First-principles data

At the r2SCANh level, PdWO4 (space group Cmmm) shows a unit-cell volume (12 atoms) of 162.1 Å³. At the rVV10 level, Hf₂TaSe₆ (space group C2/m, monoclinic) shows a unit cell volume (Z = 2) of 453.4 Å³. At the DFT (PBEsol) level, Mn₃FeAl₆ (space group Amm2, orthorhombic) shows a cell volume of 251.8 Å³, a number of atoms in the cell of 20 and a volume per atom of 12.59 Å³. At the LAK level, BaSrMgH₆ (space group P3m1, trigonal) shows a volume of the conventional unit cell of 121.0 Å³ and a number of formula units Z of 1. At the r2SCAN meta-GGA level, WRu₂Ir (space group Cmcm, orthorhombic) shows a conventional cell volume of 226.4 Å³, a number of atoms in the cell of 16 and a volume per atom of 14.15 Å³. According to RPBE, YGaO3 (space group P3m1) (remark: doubtful: it relaxed to a cell whose proportions differ from the given one's by over 8%) has a cell volume V (5 atoms) of 75.64 Å³. At the r2SCAN meta-GGA level, NiRhGa (space group C2/m, monoclinic) shows a unit-cell volume (Z = 4) of 152.0 Å³. At the r2SCAN meta-GGA level, Li₄GaF₇ (space group F4̄3m, cubic) shows a unit-cell volume of 552.0 Å³ and a number of atoms in the cell of 48. According to r2SCAN meta-GGA, A15 Ta₃Si (space group Pm3̄n, cubic) has a volume of the unit cell (Z = 2) of 132.5 Å³. At the DFT (PBEsol) level, Cu₂CdSnO₄ (space group P312, trigonal) shows a unit cell volume of 331.8 Å³ and a number of formula units Z of 3. At the TM level, SrAuBi (space group F4̄3m, cubic) shows a cell volume V (12 atoms) of 354.7 Å³ and a volume per atom of 29.56 Å³. According to HSE06 hybrid DFT, Mg₄H₇F (space group Cm, monoclinic) has a conventional cell volume of 756.0 Å³ and a number of formula units Z of 4. According to DFT (PBEsol), Mg₆STeSe₄ (space group C2/m, monoclinic) has a unit cell volume of 495.7 Å³, a number of formula units Z of 2 and a volume per atom of 20.66 Å³. According to PET-OMAD-S (machine-learned potential), chalcopyrite CuGaSe₂ (space group I4̄2d, tetragonal) has a cell volume V of 343.7 Å³, a number of formula units Z of 4 and a volume per atom of 21.48 Å³. According to HSE06 hybrid DFT, Er₂BiSe (space group R3̄m, rhombohedral) has a conventional cell volume (hexagonal axes, 12 atoms) of 321.8 Å³. At the vdW-DF-cx level, Co₂Ag (space group I4/mmm, tetragonal) shows a volume of the unit cell of 76.84 Å³, a number of atoms in the cell of 6 and a volume per atom of 12.81 Å³.